Simulation summary

NaAgF<sub>2</sub> (space group P2<sub>1</sub>/m), [100] axis strained uniaxially by +2% | DFT-r2SCAN | lowest ω<sub>opt</sub>(Γ) (< 0 if imaginary): 67.46 cm^-1 | mean clamped-ion dielectric constant: 2.833 | polarization-averaged long-wavelength refractive index: 1.683